Simulation summary

Compound	Symmetry	System	Theory	Remark	Result
La3RhIn5	P-62m, No. 189	-	r2SCAN	-	400–700 nm absorption cross section per volume of a sphere in water in the small-particle limit 14 μm²/μm³; 700–1350 nm absorption cross section per volume of a sphere in water in the small-particle limit 4.4 μm²/μm³
In5P4Sb	Cm	+2% uniaxial strain along [100]	PET-OMAD-S+D3(BJ) (machine-learned potential)	-	average volume per atom 26 Å³ per atom
V2Te2O9	P21/c, No. 14	Sb replacing Te (Sb_Te), site 4e at 0.46 0.22 0.56	r2SCAN with HSE06 band edges	-	(−1/+1) defect level above the top of the valence band 1.18 eV; (−1/+1) defect level below the bottom of the conduction band 2.05 eV
In2Ti4N3	P-3m1, No. 164	-	r2SCAN	-	average volume per atom 13 Å³ per atom
Ga2(HPO3)3	P63/m, No. 176	-	r2SCAN	-	effective mass of electrons 0.86 m_0
U2SOTe2	P21/m, No. 11	2 + 2 superlattice	PBEsol	-	crystal density 9.831 g/cm³; ⟨dNN⟩ 2.665 Å; lattice parameter a 7.816 Å; lattice constant b 3.953 Å; lattice parameter c 8.559 Å; lattice parameter β (conventional cell) 95.38 °
AuTl2Sn3	P-3m1	-	r2SCAN	-	total magnetic moment per atom 0.0 μB/atom
Cu2Zn3Sb4O16	P1, No. 1	-	Boltzmann equation in r2SCAN+U	-	coherence fraction κC/κL at 300 K (r2SCAN+U, BTE) 40.63 %; ratio of maximum to minimum directional lattice thermal conductivity at 300 K from the Boltzmann transport equation with r2SCAN+U 2.09; minimum over directions of the lattice thermal conductivity κl at 300 K from Boltzmann transport using r2SCAN with a Hubbard U correction 0.84 W/(m K); average phonon linewidth-to-frequency ratio at 300 K from the Boltzmann transport equation with r2SCAN+U 5.21 %; orientation-averaged phonon thermal conductivity at T = 300 K from r²SCAN+U Boltzmann transport calculations 1.36 W/(m K)
BaMgBiF	P4/nmm, No. 129	-	r2SCAN + spin-orbit coupling	The undoped crystal's own electrons and holes change the coefficient by 10 μV/K or more up to 10¹⁸ per cm³ at 900 K, and the second set's often at heavier doping and lower temperature too. Those values hang on the gap, and on giving electrons and holes the same relaxation time. r2SCAN usually makes a gap too narrow. HSE06 gives these bands a gap of 0.90 eV	undoped thermopower at 600 K with ∇T along a -5 uV/K; undoped thermopower at 900 K with ∇T along a -16 uV/K; Seebeck coefficient along c at zero doping and T = 600 K -860 uV/K; Seebeck coefficient along c at zero doping and T = 900 K -674 uV/K
Li2PdH2	I4/mmm, No. 139	-	r2SCAN	-	reflectance at 450 nm 44 %; reflectance at 550 nm 56 %; reflectance at 633 nm 60 %; reflectance at 650 nm 60 %
La2Mg3Cu9	C222, No. 21	-	r2SCAN	-	Vzz(La) -6.02 ×10²¹ V/m²; η of the EFG at La 0.04; size of the La NMR quadrupolar coupling CQ 30.0 MHz; frequency of the uppermost La NQR line 6.43 MHz
Rb2LiTiSb2	Ibam	-	r2SCAN+rVV10	-	effective mass of electrons 1.50 m_0